formula & space group & system & theory & lowest optical phonon at the zone centre (negative if imaginary) [cm⁻¹] \\
\hline
YLu$_3$Zr$_2$P$_6$ & #38 & +1.5% biaxial strain parallel to (010) & PET-OMAD-S (machine-learned potential) & 51.75 \\
NaTlTeSe4 & Cm & - & DFT (r2SCAN) & 24.18 \\
BaRhPO$_6$ & #149 & - & optPBE-vdW & 92.55 \\
CsLaSeTe & #160 & - & PET-OMat-S (machine-learned potential) & 47.37 \\